| formula | space group | case | experiment | theory | remark | result |
|---|---|---|---|---|---|---|
| Ga2In | Imma | - | - | r²SCAN | - | CIELAB lightness L* 94; CIELAB red-green coordinate a* 0.00; colour coordinate b* 0.00; chroma C* 0.00 |
| EuAcS2 | P4/mmm | - | - | r2SCAN+rVV10 | - | reflectance trough wavelength 490 nm; reflectance at the dip 5 % |
| PuCuAg2Cl8 | P-1 | - | - | r2SCAN+U+rVV10 | - | distance to the convex hull 36 meV atom⁻¹; volumetric mass density 4.66 g/cm^3; SOC-corrected formation energy -1.226 eV per atom |
| I-42d CuAlSe2(110) on Fm-3m K2PdCl6(110) | - | - | - | r2SCAN+rVV10 with HSE06 band edges | - | valence-band edge of CuAlSe2 above that of K2PdCl6 1.15 eV; conduction-band edge of CuAlSe2 above that of K2PdCl6 1.32 eV |
| calcium nitride | C2/m | positive charge carriers (holes) | - | r2SCAN with spin–orbit coupling | - | Seebeck coefficient S at T = 900 K and doping concentration 1e+18 cm⁻³ 760 μV/K; Seebeck coefficient S at T = 900 K and doping concentration 1e+19 cm⁻³ 561 μV/K; Seebeck coefficient S at T = 900 K and doping concentration 1e+20 cm⁻³ 364 μV/K |
| CdI3 | C2 | - | - | r2SCAN+rVV10 | - | average volume per atom 41 Å³/atom |
| Hg2LuGd | P4/mmm | - | - | r²SCAN | - | total magnetic moment per atom 0.0 μB/atom |
| InScSe3 | Cmc2_1 | - | - | r2SCAN+rVV10 | - | average volume per atom 26 Å³/atom |
| RuSr3NaO6 | R-3c | - | - | r²SCAN | - | total magnetic moment per atom 0.0 μB/atom |
| BiHf | Cmcm | - | - | r²SCAN | - | ε_2 at 0.5 eV excluding the intraband (Drude) term 33; ε_2 at 0.75 eV excluding the intraband (Drude) term 32; ε_2 at 1 eV excluding the intraband (Drude) term 26; ε_2 at 1.25 eV excluding the intraband (Drude) term 24; ε_2 at 1.5 eV excluding the intraband (Drude) term 26; ε_2 at 2 eV excluding the intraband (Drude) term 22 |
| ordered Cd0.8Zn0.2S | I-4m2 | - | - | r²SCAN | - | lattice constant a 4.069 Å; c 29.14 Å; volumetric mass density 4.649 g/cm^3; average nearest-neighbor distance ⟨d_NN⟩ 2.488 Å |
| AlYN2 | P3m1 | +3% [1-100] uniaxial strain | - | GW (G₀W₀@r2SCAN) | - | calculated E_gap 2.8 eV |
| MnY2S4 | Fd-3m | - | - | r²SCAN | - | constant-volume specific heat (Cv, 298 K) 0.445 J/(g K) |
| Ga3Mn | P4_2/mnm | - | - | r²SCAN | - | average volume per atom 17 Å³/atom |
| Ba2PdNbO6 | Fm-3m | - | - | r²SCAN | - | N(E_F) 0.13 per eV per atom |
| PtNa2O3 | Fddd | positive charge carriers (holes) | - | r2SCAN with spin–orbit coupling | - | maximum PF/τ at room temperature 11 ×10¹⁰ W/(m K² s); maximum PF/τ at 600 K 13 ×10¹⁰ W/(m K² s); maximum PF/τ at 900 K 12 ×10¹⁰ W/(m K² s) |
| strontium tantalum oxynitride | Pc | - | - | r²SCAN | - | energy offset between the first and second valence bands 0.00 eV |
| Mg0.889Zn0.111Se | F-43m | random alloy | - | r2SCAN+rVV10 | - | enthalpy of formation -1.4 eV per atom |
| AlNOF4 | P2_1 | - | - | HSE06+D3 | - | calculated E_gap 4.9 eV |
| Ta2O5 | P2/m | - | Ta2O5 (phase not stated): cohesive energy = 7.16 eV per atom (atomization enthalpy at 298 K, from measured heats, thermochemical cycle), formation enthalpy = -2091.6 kJ/mol, or -3.0969 eV/atom (298 K); Ta2O5 (rhombic): density = 8.2 g/cm³ | r²SCAN | - | distance to the convex hull 26 meV atom⁻¹; cohesive energy of the solid 7.37 eV per atom; volumetric mass density 8.34 g/cm^3; SOC-corrected formation energy -3.060 eV per atom |
| γ′-AlCu3(100) slab | - | - | - | r²SCAN | - | surface energy per unit area 1.5 J m⁻² |
| Na3TiCl6 | P21/c | - | - | r2SCAN+U shifted to the HSE06 gap | - | direct-transition absorption onset at α = 1 × 10⁴ cm⁻¹ 2.92 eV; calculated E_onset − E_g 0.17 eV; direct-transition absorption onset at α = 10 × 10⁴ cm⁻¹ 4.70 eV; α at 589 nm (direct transitions only) 0.00 per μm; ideal solar cell efficiency η (thickness L = 0.5 μm, direct absorption) 1.9 % |
| CeCaLi2S4 | P2/m | - | - | r²SCAN | - | energy offset between the first and second valence bands 0.15 eV |
| Zn4Cu4Ca3(411) slab | Immm | - | - | r²SCAN | - | work function Φ 3.3 eV |
| Y4PTeS2 | P2/m | - | - | r²SCAN | - | ε_2 at 0.5 eV excluding the intraband (Drude) term 48; ε_2 at 0.75 eV excluding the intraband (Drude) term 16; ε_2 at 1 eV excluding the intraband (Drude) term 8.6; ε_2 at 1.25 eV excluding the intraband (Drude) term 9.2; ε_2 at 1.5 eV excluding the intraband (Drude) term 12; ε_2 at 2 eV excluding the intraband (Drude) term 5.1 |
| c-BN(001)–Nb2AlC interface | - | - | - | r2SCAN with HSE06 band edges | this method failed its lab check | Φ_Bn 2.00 eV; Φ_Bp 3.78 eV |
| SrGe2O3S2 | P2_1/c | - | - | r²SCAN | - | effective mass of electrons 0.40 m0 |
| cadmium gallium selenide | P-42m | - | - | HISS | - | lowest Γ-point phonon frequency excluding acoustic modes (imaginary reported as negative) 64.16 cm^-1 |
| LuRh2(111)/Cu(111) junction, fit 2 | - | - | - | r2SCAN+rVV10 | - | ideal work of separation (W_sep) 3.42 J m⁻²; closest atomic contact across the interface 2.40 Å; Φ(LuRh2) − Φ(Cu) 0.302 eV |
| SnCo4U | F-43m | +0.5% [111] uniaxial strain | - | HISS | - | average volume per atom 13 Å³/atom |
| krypton | P6_3/mmc | - | - | LDA | - | orientationally averaged effective hole mass (harmonic average) 1.498 m0 |
| AlPd2Pt(101) slab | I4/mcm | film thickness 4.4 Å | - | LDA | doubtful: it includes the strain energy of another functional's geometry | surface energy per unit area 2.1 J m⁻² |